Simulation summary

crystal & symmetry & theory & remark & net magnetic moment [μB/formula unit] \\
\hline
FePtNi$_{2}$ & Pmm2, #25 & RPBE & another spin order may be lower & 4.82 \\
Bi$_{2}$PTe$_{3}$IBr$_{2}$ & P31m, #157 & rev-vdW-DF2 & - & 0.00 \\
CuZr4S8 & P3m1 & DFT (r2SCAN) & - & 0.00 \\
Na$_{2}$HgPb & Cmcm, #63 & r2SCAN+rVV10 & - & 0.00 \\